DFT results

With G0W0 from r2SCAN, we obtain for 1T-TiTe2 (P-3m1) an inelastic mean free path of electrons at 5 eV by G0W0 of 1.5 nm, a lifetime of holes at 2 eV by G0W0 of 6.4 fs and an inelastic mean free path of holes at 2 eV by G0W0 of 2.5 nm.